Simulation summary

At the r2SCAN+rVV10 level, TlPbInBr6 (P-31c, trigonal) shows a formation energy from the elements of -1.0 eV per atom.